Computed values

r2SCAN+U+rVV10 predicts that AgNO₅V (space group C2/m) has a volume of the conventional unit cell of 1963 Å³ and a number of formula units Z of 20.
HISS gives In4AlN5 (space group R3m) a volume of the conventional unit cell (hexagonal axes) of 424.2 Å³ and a number of atoms in the cell of 30.
GGA-PBEsol gives NbO2 (space group I41/amd) a volume of the conventional unit cell (12 atoms) of 139.5 Å³ and a volume per atom of 11.62 Å³.
HSEsol gives Cs2Pt3Se4 (space group R-3m) a volume of the conventional unit cell (hexagonal axes, 27 atoms) of 827.0 Å³.
HSE06+D3 gives InSb₃Se₆ (space group R3m) a volume of the conventional unit cell (hexagonal axes, Z = 3) of 756.3 Å³.
HSE12 gives AgAu₆Cd (space group Cmmm) a volume of the conventional unit cell (16 atoms) of 285.4 Å³.
PET-OMat-S (machine-learned potential) predicts that rock-salt scandium arsenide has a volume of the conventional unit cell (Z = 4) of 165.6 Å³.
r2SCANh gives HI₂K (space group I4/mcm) a volume of the conventional unit cell (16 atoms) of 558.9 Å³ and a volume per atom of 34.93 Å³.
r²SCAN predicts that ThTc2O6 (space group R32) has a volume of the conventional unit cell (hexagonal axes) of 347.2 Å³ and a number of formula units Z of 3.
r2SCAN+U predicts that Ca₂O₆TcV (space group P2₁/c) has a volume of the conventional unit cell of 223.6 Å³, a number of atoms in the cell of 20 and a volume per atom of 11.18 Å³.
r²SCAN predicts that B₈PaY (space group Cmmm) has a volume of the conventional unit cell of 404.4 Å³ and a number of formula units Z of 4.
r2SCAN+rVV10 gives La₃OY (space group Pm3̄m) a volume of the conventional unit cell (Z = 1) of 137.8 Å³.
PBE+D3(BJ) predicts that SnZnO2 (space group P4mm) has a volume of the conventional unit cell of 66.76 Å³, a number of atoms in the cell of 4 and a volume per atom of 16.69 Å³.
r²SCAN predicts that Ba3(PO4)2 (space group R-3m) has a volume of the conventional unit cell (hexagonal axes) of 574.5 Å³, a number of formula units Z of 3 and a volume per atom of 14.73 Å³.
PET-MAD-S 1.6 (machine-learned potential) gives BiNbO4 (space group I41/a) a volume of the conventional unit cell (Z = 4) of 320.2 Å³.
r²SCAN gives Lu2Pt2Al (space group C2/m) a volume of the conventional unit cell of 197.5 Å³ and a number of atoms in the cell of 10.
HSE12+SOC gives MgPdPt₄Sb (space group P4/mmm) a volume of the conventional unit cell (7 atoms) of 116.8 Å³.
PET-MAD-S 1.6 (machine-learned potential) predicts that AuGaS2 (space group I-42d) has a volume of the conventional unit cell of 337.7 Å³, a number of formula units Z of 4 and a volume per atom of 21.11 Å³.
GGA-PBEsol gives As₂B₅P₂Sb (space group R3m) a volume of the conventional unit cell (hexagonal axes) of 408.3 Å³ and a number of formula units Z of 3.
GGA-PBEsol predicts that Au₂CoLa₅ (space group Pbam) has a volume of the conventional unit cell (16 atoms) of 442.3 Å³ and a volume per atom of 27.65 Å³.
GGA-PBEsol predicts that CdSnO3 (space group P21/m) has a volume of the conventional unit cell (10 atoms) of 150.0 Å³.
r2SCAN+D3(BJ)-ATM gives Al₂N₇Sc₂Y₃ (space group R3̄m) a volume of the conventional unit cell (hexagonal axes) of 494.7 Å³ and a number of formula units Z of 3.
PET-OMat-S (machine-learned potential) gives Pb2TeS (space group R-3m) a volume of the conventional unit cell (hexagonal axes) of 372.2 Å³ and a number of formula units Z of 3.
r²SCAN predicts that HfZr3S6 (space group C2/m) has a volume of the conventional unit cell of 405.8 Å³, a number of formula units Z of 2 and a volume per atom of 20.29 Å³.